Simulation summary

crystal & space group & functional & result \\
\hline
Ca10(O2)(PO4)6 & P-3 & DFT-HSE06 & unit cell volume (42 atoms) 522.9 Å³; volume per atom 12.45 Å³ \\
intermetallic Cr3In2 & R-3m & DFT-PBE & unit cell volume (hexagonal axes) 492.3 Å³; number of formula units Z 6 \\
intermetallic La2MgPt2 & P4/mbm & DFT-r2SCAN & unit cell volume 247.9 Å³; number of atoms in the cell 10 \\
hafnium titanium nitride (Hf2TiN) & Cmmm & DFT-r2SCAN & unit cell volume (8 atoms) 131.1 Å³ \\